First-principles data

rhombohedral AgRhS₂ (R3̄m, #166) | HSE06 | volume of the unit cell (hexagonal axes): 231.5 Å³ | number of atoms in the cell: 12
orthorhombic Ti₆AlGe₃ (Cmcm, #63) | r2SCAN | unit cell volume (Z = 4): 648.8 Å³
RaSr11V24O72 (Pm) | r2SCAN | unit cell volume (Z = 1): 1363 Å³
tetragonal Li₂MnCl₄ (I4̄2m, #121) | MACE-MPA-0 (machine-learned potential) | conventional cell volume (Z = 2): 359.8 Å³
BaLa2Co (P-3m1) | MACE-MPA-0 (machine-learned potential) | volume of the unit cell (Z = 1): 147.2 Å³ | volume per atom: 36.80 Å³
tetragonal Sc₂AgSi₂ (P4/mbm, #127) | MS0 | cell volume V (10 atoms): 178.0 Å³
argutite (germanium dioxide) | PBE | cell volume (6 atoms): 58.52 Å³ | volume per atom: 9.754 Å³
rock-salt zirconium nitride (Fm3̄m, #225) | PBEsol | unit cell volume: 94.48 Å³ | number of atoms in the cell: 8 | volume per atom: 11.81 Å³
hexagonal ordered Mg₀.₈₇₅Zn₀.₁₂₅ (P6̄m2, #187) | HSE06 | unit-cell volume: 172.8 Å³ | number of atoms in the cell: 8 | volume per atom: 21.60 Å³
hexagonal AuGa (P6₃/mmc, #194) | HSE06 | volume of the unit cell (4 atoms): 75.42 Å³ | volume per atom: 18.86 Å³
W7Mo (Im-3m) | r2SCAN | unit-cell volume: 254.2 Å³ | number of atoms in the cell: 16
trigonal GaSn₃As₅ (P3m1, #156) | r2SCAN+rVV10 | cell volume V: 234.5 Å³ | number of formula units Z: 1 | volume per atom: 26.06 Å³
LiTa3O8 (C2/c) | r2SCAN+rVV10 | cell volume V: 542.9 Å³ | number of atoms in the cell: 48
Mo (Im-3m) | rSCAN | unit cell volume (2 atoms): 31.18 Å³ | volume per atom: 15.59 Å³
ScTi2InC (P4/mmm) | WC | conventional cell volume (5 atoms): 80.01 Å³
trigonal ordered ZnSe₀.₅Te₀.₅ (P3m1, #156) | r2SCAN | volume of the conventional unit cell: 102.6 Å³ | number of atoms in the cell: 4
trigonal PS (P3̄m1, #164) | r2SCAN+D3(BJ) | cell volume: 220.6 Å³ | number of formula units Z: 6 | volume per atom: 18.38 Å³
tetragonal CdSnGe₂As₄ (I4̄, #82) | PBEsol | cell volume V: 421.4 Å³ | number of atoms in the cell: 16
orthorhombic MgMnRu₄Ga₂ (Immm, #71) | PET-OMat-S (machine-learned potential) | unit-cell volume (32 atoms): 447.3 Å³
orthorhombic NaHO (Cmc2₁, #36) | r2SCAN | volume of the unit cell: 118.6 Å³ | number of formula units Z: 4 | volume per atom: 9.884 Å³
tetragonal cesium lithium tungstate (I4̄, #82) | r2SCAN | volume of the unit cell (Z = 2): 288.5 Å³
Nd5AlTe4 (I4/m) | r2SCAN+rVV10 | volume of the conventional unit cell (Z = 2): 631.0 Å³ | volume per atom: 31.55 Å³
ABW-type RbAlSiO₄ | PBE0 | unit cell volume (28 atoms): 435.4 Å³
Li3CuO2 (Ibam) | r2SCAN | cell volume V: 218.9 Å³ | number of atoms in the cell: 24 | volume per atom: 9.120 Å³